Computed values

r2SCAN with HSE06 band edges run on orthorhombic disilicon dinitride oxide (Cmc21, #36), B at the O position (BO), under the most favorable growth conditions for the defect (remark: further charges may be stable) finished: defect formation energy of the -3 charge state for EF at the valence band edge = 20.84 eV
r2SCAN+rVV10 with HSE06 band edges run on monoclinic C6H4CsNO3 (P21/c, #14), S at the O position (SO), Wyckoff position 4e at (0.3, 0.07, 0.97), chemical potentials fixed by the host's decomposition products finished: defect formation energy of the 0 charge state for EF at the valence band edge = 0.83 eV, defect formation energy of the -1 charge state for EF at the valence band edge = 4.67 eV
r2SCAN with HSE06 band edges run on cubic F6SnSr (Fm-3m, #225), Al at the Sn position (AlSn), under the most favorable growth conditions for the defect (remark: further charges may be stable) finished: defect formation energy of the +1 charge state for EF at the valence band edge = 1.28 eV, defect formation energy of the -1 charge state for EF at the valence band edge = 4.82 eV
r2SCAN+rVV10 with HSE06 band edges run on wurtzite MgSe (P63mc), F on Se's site, in the growth that favours it most finished: defect formation energy of the +1 charge state for EF at the valence band edge = -0.76 eV, defect formation energy of the 0 charge state for EF at the valence band edge = 2.10 eV, defect formation energy of the -1 charge state for EF at the valence band edge = 5.33 eV
r2SCAN with HSE06 band edges run on cubic As4GeNa8 (Fd-3m, #227), H interstitial (H_i), under the most favorable growth conditions for the defect (remark: further charges may be stable) finished: defect formation energy of the +1 charge state for EF at the valence band edge = 0.50 eV, defect formation energy of the -1 charge state for EF at the valence band edge = 1.87 eV
r2SCAN with HSE06 band edges run on cubic NiSbY (F-43m, #216), Se at the Sb position (SeSb), under the most favorable growth conditions for the defect finished: defect formation energy of the +1 charge state for EF at the valence band edge = 1.14 eV, defect formation energy of the 0 charge state for EF at the valence band edge = 1.56 eV
r2SCAN+rVV10 with HSE06 band edges run on cubic Au3Bi4Y3 (I-43d, #220), C at the Bi position (CBi), under the most favorable growth conditions for the defect finished: defect formation energy of the +1 charge state for EF at the valence band edge = 4.22 eV, defect formation energy of the 0 charge state for EF at the valence band edge = 4.43 eV, defect formation energy of the -1 charge state for EF at the valence band edge = 4.71 eV
r2SCAN with HSE06 band edges run on tetragonal Ag2AlGaS4 (I-4, #82), Sr at the Ag position (SrAg), 2c position, (x, y, z) = (0, 0.5, 0.25), growth chemical potentials minimizing the defect's E_form finished: defect formation energy of the +1 charge state for EF at the valence band edge = 0.08 eV, defect formation energy of the 0 charge state for EF at the valence band edge = 2.74 eV, defect formation energy of the -1 charge state for EF at the valence band edge = 5.84 eV
r2SCAN with HSE06 band edges run on monoclinic lithium orthoborate (P21/c, #14), N at the O position (NO), at (0.14, 0.17, 0.72), Wyckoff 4e, for the growth condition that minimizes the defect's E_f finished: defect formation energy of the 0 charge state for EF at the valence band edge = 1.97 eV, defect formation energy of the -1 charge state for EF at the valence band edge = 5.26 eV
r2SCAN with HSE06 band edges run on monoclinic BiLaO4 (C2/c, #15), Pm at the La position (PmLa), chemical potentials set by the host's decomposition products finished: defect formation energy of the +4 charge state for EF at the valence band edge = -2.36 eV, defect formation energy of the +3 charge state for EF at the valence band edge = -1.84 eV
r2SCAN+rVV10 with HSE06 band edges run on tetragonal Cu2MgSnTe4 (I-42m, #121), antisite Mg on the Sn sublattice (MgSn), under the most favorable growth conditions for the defect (remark: further charges may be stable) finished: defect formation energy of the 0 charge state for EF at the valence band edge = 1.57 eV, defect formation energy of the -1 charge state for EF at the valence band edge = 1.63 eV, defect formation energy of the -2 charge state for EF at the valence band edge = 1.97 eV
r2SCAN with HSE06 band edges run on monoclinic Ca3Ga2P4 (C2/c, #15), Mg at the Ga position (MgGa), under the most favorable growth conditions for the defect finished: defect formation energy of the +1 charge state for EF at the valence band edge = 1.69 eV, defect formation energy of the 0 charge state for EF at the valence band edge = 0.93 eV, defect formation energy of the -1 charge state for EF at the valence band edge = 0.94 eV
r2SCAN with HSE06 band edges run on NaBH4 (P42/nmc), interstitial Cu, in the growth that favours it most (remark: further charges may be stable) finished: defect formation energy of the +3 charge state for EF at the valence band edge = -3.78 eV, defect formation energy of the +2 charge state for EF at the valence band edge = -3.04 eV, defect formation energy of the +1 charge state for EF at the valence band edge = -2.10 eV, defect formation energy of the 0 charge state for EF at the valence band edge = 4.09 eV
r2SCAN with HSE06 band edges run on orthorhombic VMgCuO4 (Cmcm), Pr substituting for Cu, optimal growth conditions for forming the defect (remark: further charges may be stable) finished: defect formation energy of the +2 charge state for EF at the valence band edge = 1.44 eV, defect formation energy of the +1 charge state for EF at the valence band edge = 2.67 eV, defect formation energy of the 0 charge state for EF at the valence band edge = 4.50 eV
r2SCAN with HSE06 band edges run on orthorhombic BeCdS2 (Pna21, #33), antisite S on the Cd sublattice (SCd), under the most favorable growth conditions for the defect finished: defect formation energy of the +2 charge state for EF at the valence band edge = 0.92 eV, defect formation energy of the +1 charge state for EF at the valence band edge = 1.11 eV, defect formation energy of the 0 charge state for EF at the valence band edge = 2.08 eV, defect formation energy of the -1 charge state for EF at the valence band edge = 4.00 eV, defect formation energy of the -2 charge state for EF at the valence band edge = 6.21 eV
r2SCAN with HSE06 band edges run on cubic ordered Cd0.125Zn0.875Se (F-43m, #216), Al at the Zn position (AlZn), at (0.0, 0.25, 0.25), Wyckoff 24g, synthesis conditions most conducive to this defect (remark: further charges may be stable) finished: defect formation energy of the +1 charge state for EF at the valence band edge = -1.40 eV, defect formation energy of the 0 charge state for EF at the valence band edge = 0.79 eV
r2SCAN with HSE06 band edges run on hexagonal WSi2 (P6222), Sb on Si's site, in the growth that favours it most (remark: further charges may be stable) finished: defect formation energy of the +1 charge state for EF at the valence band edge = 3.12 eV, defect formation energy of the 0 charge state for EF at the valence band edge = 3.56 eV
r2SCAN+rVV10 with HSE06 band edges run on tetragonal AgAlTe4Zn2 (I-42m, #121), Mn at the Zn position (MnZn), under the most favorable growth conditions for the defect finished: defect formation energy of the -1 charge state for EF at the valence band edge = 2.40 eV
r2SCAN with HSE06 band edges run on orthorhombic silver metasilicate (P212121, #19), B at the Si position (BSi), chemical potentials set by the host's decomposition products finished: defect formation energy of the 0 charge state for EF at the valence band edge = 0.67 eV, defect formation energy of the -1 charge state for EF at the valence band edge = 1.64 eV
r2SCAN with HSE06 band edges run on hexagonal O9Sr4Ta2 (P63/m, #176), H interstitial (H_i), under the most favorable growth conditions for the defect finished: defect formation energy of the +1 charge state for EF at the valence band edge = -2.26 eV, defect formation energy of the -1 charge state for EF at the valence band edge = 5.33 eV
r2SCAN+rVV10 with HSE06 band edges run on MgAl2S4 (R-3m), Al on S's site, site 6c at 0 0 0.12, in the growth that favours it most finished: defect formation energy of the +1 charge state for EF at the valence band edge = 1.52 eV, defect formation energy of the -1 charge state for EF at the valence band edge = 4.91 eV, defect formation energy of the -2 charge state for EF at the valence band edge = 7.65 eV, defect formation energy of the -3 charge state for EF at the valence band edge = 10.22 eV
r2SCAN with HSE06 band edges run on orthorhombic lead iodide hydroxide (Pnma, #62), S at the O position (SO), chemical potentials set by the host's decomposition products finished: defect formation energy of the +4 charge state for EF at the valence band edge = 0.39 eV, defect formation energy of the +3 charge state for EF at the valence band edge = 0.41 eV, defect formation energy of the +2 charge state for EF at the valence band edge = 0.27 eV, defect formation energy of the +1 charge state for EF at the valence band edge = 0.84 eV, defect formation energy of the 0 charge state for EF at the valence band edge = 1.44 eV, defect formation energy of the -1 charge state for EF at the valence band edge = 5.09 eV
r2SCAN+rVV10 with HSE06 band edges run on monoclinic diindium triselenide (Cc, #9), Zn at the In position (ZnIn), Wyck. 4a, frac. coords. 0.03 0.26 0.5, most defect-favoring growth limit (remark: further charges may be stable) finished: defect formation energy of the 0 charge state for EF at the valence band edge = 1.14 eV, defect formation energy of the -1 charge state for EF at the valence band edge = 1.36 eV
r2SCAN with HSE06 band edges run on defect chalcopyrite zinc thiogallate, antisite Zn on the Ga sublattice (ZnGa), 2b site (0, 0, 0.5), under growth conditions most favorable to the defect (remark: further charges may be stable) finished: defect formation energy of the +1 charge state for EF at the valence band edge = 1.41 eV, defect formation energy of the 0 charge state for EF at the valence band edge = 1.30 eV, defect formation energy of the -1 charge state for EF at the valence band edge = 2.04 eV
r2SCAN with HSE06 band edges run on AgBiCr2O8 (I-4), interstitial O, in equilibrium with the phases into which the crystal would decompose (remark: By its imaginary polar vibration the perfect crystal would distort at 0 K, and these numbers are for the undistorted form) finished: defect formation energy of the +1 charge state for EF at the valence band edge = 1.20 eV, defect formation energy of the 0 charge state for EF at the valence band edge = 2.33 eV, defect formation energy of the -1 charge state for EF at the valence band edge = 4.52 eV, defect formation energy of the -2 charge state for EF at the valence band edge = 5.66 eV
r2SCAN with HSE06 band edges run on SiB3 (Imma), Si vacancy, site 8h at 0 0.15 0.0, in the growth that favours it most (remark: further charges may be stable) finished: defect formation energy of the +2 charge state for EF at the valence band edge = 3.23 eV, defect formation energy of the +1 charge state for EF at the valence band edge = 2.88 eV, defect formation energy of the 0 charge state for EF at the valence band edge = 2.86 eV, defect formation energy of the -1 charge state for EF at the valence band edge = 4.37 eV, defect formation energy of the -2 charge state for EF at the valence band edge = 6.80 eV
r2SCAN with HSE06 band edges run on orthorhombic HgP2 (Pna21, #33), vacancy on the P sublattice (VP), Wyck. 4a, frac. coords. 0.01 0.73 0.15, most defect-favoring growth limit (remark: further charges may be stable) finished: defect formation energy of the +3 charge state for EF at the valence band edge = 1.75 eV, defect formation energy of the +2 charge state for EF at the valence band edge = 1.33 eV, defect formation energy of the +1 charge state for EF at the valence band edge = 1.09 eV, defect formation energy of the 0 charge state for EF at the valence band edge = 1.73 eV, defect formation energy of the -1 charge state for EF at the valence band edge = 2.60 eV
r2SCAN+rVV10 with HSE06 band edges run on Ag2CuAsSe4 (I-4), Ag vacancy, site 2a at 0 0 0, in the growth that favours it most finished: defect formation energy of the 0 charge state for EF at the valence band edge = 0.21 eV, defect formation energy of the -1 charge state for EF at the valence band edge = 0.30 eV
r2SCAN with HSE06 band edges run on orthorhombic Ca3OSi (Imma, #74), La at the Ca position (LaCa), at (0, 0.25, 0.04), Wyckoff 4e, for the growth condition that minimizes the defect's E_f finished: defect formation energy of the +1 charge state for EF at the valence band edge = 0.15 eV, defect formation energy of the 0 charge state for EF at the valence band edge = 0.73 eV
r2SCAN with HSE06 band edges run on Cd4OS3 (Pmn21), Cd vacancy, site 4b at 0.23 0.68 0.0, in the growth that favours it most finished: defect formation energy of the +4 charge state for EF at the valence band edge = 0.73 eV, defect formation energy of the +3 charge state for EF at the valence band edge = 0.99 eV, defect formation energy of the +2 charge state for EF at the valence band edge = 1.48 eV, defect formation energy of the 0 charge state for EF at the valence band edge = 3.46 eV, defect formation energy of the -1 charge state for EF at the valence band edge = 4.70 eV, defect formation energy of the -2 charge state for EF at the valence band edge = 5.72 eV
r2SCAN with HSE06 band edges run on hexagonal AlLa3S7Zn (P63, #173), F at the S position (FS), 6c position, (x, y, z) = (0.1, 0.58, 0.27), growth chemical potentials minimizing the defect's E_form finished: defect formation energy of the +1 charge state for EF at the valence band edge = -1.32 eV, defect formation energy of the -1 charge state for EF at the valence band edge = 4.14 eV
r2SCAN with HSE06 band edges run on Mg4HgS5 (R3m), interstitial H, in the growth that favours it most finished: defect formation energy of the +1 charge state for EF at the valence band edge = 0.07 eV, defect formation energy of the -1 charge state for EF at the valence band edge = 3.29 eV